| compound | space group | method | atomic volume [A^3/atom] |
|---|---|---|---|
| Sc6Rh5Al | Immm | r²SCAN | 17.0 |